LiHF2 (R-3m)
functional: r2SCAN shifted to the HSE06 gap
zero-frequency electronic refractive index: 1.35
high-frequency dielectric constant: 1.83
optical constant n at 589 nm: 1.36
long-wavelength refractive-index anisotropy: 0.090
refractive-index anisotropy at 589 nm: 0.092
Abbe coefficient: 140
experimental value: refractive index = 1.408 (at 589 nm, greatest principal value)

CaMg0.75Co0.25Si2O6 (C2/c), chemically disordered alloy
functional: r2SCAN+U
mean nearest-neighbour Co–O distance: 2.10 angstrom
mean nearest-neighbour Mg–O distance: 2.08 angstrom

BaSi2 (P6/mmm), -3% (11-20) biaxial strain
functional: DFT (PBEsol)
lowest zone-center optical phonon frequency (negative if imaginary): 48.28 cm-1

Ba2NiF6 (P-3m1)
functional: r2SCAN+U shifted to the HSE06 gap
n⊥c (λ = 589 nm): 1.61
real part of the refractive index for E ∥ c at 589 nm: 1.60